First-principles data

Compound, Symmetry, System, Theory, Remark, Highest-frequency Γ mode without LO–TO splitting [cm-1]
Li7O6Ta, "R3, rhombohedral", "biaxial ε_∥ = -2.25%, (11-20) plane", GGA-PBEsol, without LO-TO splitting, 761